Simulation summary

formula  space group  theory  width of the hyperbolic range of photon energy [eV]  chroma C*  lightness L*  redness a*  yellowness b*  least plasma energy over polarisations [eV]
Nb6RhPd  Pm-3  r²SCAN  0.00  2  86  -2  0.0  2.90
La3SCl3  I4132, cubic  r²SCAN  0.00  19  67  14  12.2  1.24
NbZrN2  P4/mmm, tetragonal  r²SCAN  0.00  13  93  -2  13  8.86
TaTiC2  P4/mmm, tetragonal  r²SCAN  0.00  6  64  2  -6  6.43
FeMn3Ge2  Ibam, orthorhombic  r²SCAN  0.00  5  79  2  4  1.31